Simulation summary

Formula & Symmetry & Case & Method & Result \\
\hline
PdHfF6 & No. 148 & (10-11) facet, outermost layer half a plane of Pd, subsurface F & r²SCAN & height of occupied surface states above the valence-band maximum (VBM) 0.32 eV; depth of empty surface states below the conduction band minimum 0.29 eV; average surface stress (f_xx + f_yy)/2 (positive in tension) 0.1 N/m \\
Ba2Ca(HPO4)2(H2PO4)2 & No. 14 & (0 1 1) facet, outermost layer H (out of BaHO2), subsurface BaO2 (out of BaHO2) and HO & r²SCAN & height of occupied surface states above the valence-band maximum (VBM) 0.12 eV; depth of empty surface states below the conduction band minimum 0.50 eV; average surface stress (f_xx + f_yy)/2 (positive in tension) 0.4 N/m \\
indium beta-alumina (InAl11O17) & - & (10-10) facet, outermost layer In (out of InAl6O3), subsurface half a plane of O, Al6O3 (out of InAl6O3) and 2 O & r²SCAN & height of occupied surface states above the valence-band maximum (VBM) 0.51 eV; depth of empty surface states below the conduction band minimum 0.92 eV; average surface stress (f_xx + f_yy)/2 (positive in tension) 0.2 N/m \\
alpha-Ga2O3 & R-3c & (10-11) surface, ending in O over Ga & r²SCAN & height of occupied surface states above the valence-band maximum (VBM) 0.84 eV; depth of empty surface states below the conduction band minimum 0.10 eV; average surface stress (f_xx + f_yy)/2 (positive in tension) 0.9 N/m \\
K2PtTe2 & Immm & (010) surface, ending in Te over K2Pt & r²SCAN+rVV10 & height of occupied surface states above the valence-band maximum (VBM) 0.63 eV; average surface stress (f_xx + f_yy)/2 (positive in tension) -0.2 N/m \\
scheelite LuNbO4 & I41/a & (112) surface, ending in O over 2 O & r²SCAN & height of occupied surface states above the valence-band maximum (VBM) 0.25 eV; average surface stress (f_xx + f_yy)/2 (positive in tension) 1.3 N/m \\
keatite (SiO2) & No. 96 & (1 0 0) facet, outermost layer O, subsurface Si and O & r²SCAN & height of occupied surface states above the valence-band maximum (VBM) 2.34 eV; depth of empty surface states below the conduction band minimum 1.51 eV; average surface stress (f_xx + f_yy)/2 (positive in tension) 6.6 N/m \\
CaTi2O5 & No. 55 & (1 1 1) facet, outermost layer Ca, subsurface 2 O & r²SCAN & height of occupied surface states above the valence-band maximum (VBM) 0.35 eV; average surface stress (f_xx + f_yy)/2 (positive in tension) 0.2 N/m \\
syngenite K2Ca(SO4)2·H2O & - & (0 0 1) facet, outermost layer O, subsurface O and S & r²SCAN & height of occupied surface states above the valence-band maximum (VBM) 0.36 eV; depth of empty surface states below the conduction band minimum 0.26 eV; average surface stress (f_xx + f_yy)/2 (positive in tension) 0.1 N/m \\
Ba2CaB6O12 & No. 167 & (10-14) facet, outermost layer O (out of BaO), subsurface Ba (out of BaO) and B & r²SCAN & height of occupied surface states above the valence-band maximum (VBM) 0.92 eV; average surface stress (f_xx + f_yy)/2 (positive in tension) 0.6 N/m \\
KZnBe3F9 & No. 188 & (11-20) facet, outermost layer F, subsurface half a plane of Be2F4, F, Be and 4 F & r²SCAN & height of occupied surface states above the valence-band maximum (VBM) 1.59 eV; depth of empty surface states below the conduction band minimum 0.26 eV; average surface stress (f_xx + f_yy)/2 (positive in tension) 0.3 N/m \\